According to r²SCAN, Hf2FeGe2 (space group C2/m) has a total DOS at the Fermi energy calculated with SOC of 0.40 per eV per atom.
At the r²SCAN level, LaRh2SnP (space group P4/nmm) shows a total DOS at the Fermi energy calculated with SOC of 0.38 per eV per atom.
According to r²SCAN, Sr2YPt4Ge3 (space group P-4m2) has a total DOS at the Fermi energy calculated with SOC of 0.42 per eV per atom.
According to r²SCAN, TiW (space group Fd-3m) has a total DOS at the Fermi energy calculated with SOC of 1.33 per eV per atom and an E_coh with spin-orbit coupling of 6.13 eV atom⁻¹.
At the r²SCAN level, Ca6Mg5Sn (space group Cmmm) shows a total DOS at the Fermi energy calculated with SOC of 0.61 per eV per atom.
At the r²SCAN level, YPtSn (space group P-62m) shows a total DOS at the Fermi energy calculated with SOC of 0.29 per eV per atom.
At the r²SCAN level, Sr2Au4Ge3Si (space group P-4m2) shows a total DOS at the Fermi energy calculated with SOC of 0.36 per eV per atom.
At the r²SCAN level, Pd3InSb2 (space group Cmcm) shows a total DOS at the Fermi energy calculated with SOC of 0.39 per eV per atom.
At the r²SCAN level, Rh2IrPt2 (space group Immm) shows a total DOS at the Fermi energy calculated with SOC of 1.33 per eV per atom and an E_coh with spin-orbit coupling of 5.47 eV atom⁻¹.
At the r²SCAN level, LaPtIn (space group P-62m) shows a total DOS at the Fermi energy calculated with SOC of 0.73 per eV per atom.
According to r²SCAN, AcAuSi (space group P63/mmc) has a total DOS at the Fermi energy calculated with SOC of 0.34 per eV per atom.
At the r²SCAN level, MoIr2Ge3 (space group Pmc21) shows a total DOS at the Fermi energy calculated with SOC of 0.71 per eV per atom.
According to r²SCAN, SrLaPt2 (space group P21/m) has a total DOS at the Fermi energy calculated with SOC of 0.52 per eV per atom.
At the r2SCAN+rVV10 level, CsPd2Bi (space group Pmmn) shows a total DOS at the Fermi energy calculated with SOC of 0.47 per eV per atom.
At the r²SCAN level, Ti3SbN (space group C2/m) shows a total DOS at the Fermi energy calculated with SOC of 0.56 per eV per atom.
According to r²SCAN, Mg3Pt2Zn4 (space group P-3m1) has a total DOS at the Fermi energy calculated with SOC of 0.25 per eV per atom and an E_coh with spin-orbit coupling of 2.80 eV atom⁻¹.
At the r²SCAN level, Sc3As2Te (space group P63/mmc) shows a total DOS at the Fermi energy calculated with SOC of 0.30 per eV per atom.
According to r²SCAN, Cu3SnSeS3 (space group Cm) has a total DOS at the Fermi energy calculated with SOC of 0.50 per eV per atom.
According to r²SCAN, HfSiS (space group P4/nmm) has a total DOS at the Fermi energy calculated with SOC of 0.11 per eV per atom and an E_coh with spin-orbit coupling of 5.79 eV atom⁻¹.
At the r²SCAN level, Ba2Pd6GaBi (space group C2/m) shows a total DOS at the Fermi energy calculated with SOC of 0.46 per eV per atom.
At the r²SCAN level, Li2InSn (space group Pmmn) shows a total DOS at the Fermi energy calculated with SOC of 0.22 per eV per atom.
According to r²SCAN, Sc3Zn2Sn (space group Cmmm) has a total DOS at the Fermi energy calculated with SOC of 0.56 per eV per atom.
At the r²SCAN level, Rh3Ir (space group P4/mmm) shows a total DOS at the Fermi energy calculated with SOC of 1.14 per eV per atom and an E_coh with spin-orbit coupling of 5.56 eV atom⁻¹.
According to r²SCAN, Ta2VMo (space group Fm-3m) has a total DOS at the Fermi energy calculated with SOC of 0.76 per eV per atom.
At the r²SCAN level, Sc2Pt4AlGe (space group Amm2) shows a total DOS at the Fermi energy calculated with SOC of 0.28 per eV per atom.
At the r²SCAN level, YCuSb (space group P-6m2) shows a total DOS at the Fermi energy calculated with SOC of 0.49 per eV per atom.
At the r²SCAN level, YRuSn2 (space group Cmcm) shows a total DOS at the Fermi energy calculated with SOC of 0.38 per eV per atom.
According to r2SCAN+rVV10, La6Te3SeS2 (space group C2/m) has a total DOS at the Fermi energy calculated with SOC of 0.34 per eV per atom.
At the r²SCAN level, CuAgAu3 (space group C2/m) shows a total DOS at the Fermi energy calculated with SOC of 0.29 per eV per atom.
At the r2SCAN+rVV10 level, BaPtP (space group P21/c) shows a total DOS at the Fermi energy calculated with SOC of 0.04 per eV per atom.
At the r²SCAN level, ScRhIrZn (space group F-43m) shows a total DOS at the Fermi energy calculated with SOC of 0.46 per eV per atom and an E_coh with spin-orbit coupling of 5.01 eV atom⁻¹.
According to r²SCAN, Ca3Cu2Sn3 (space group Cmcm) has a total DOS at the Fermi energy calculated with SOC of 0.35 per eV per atom.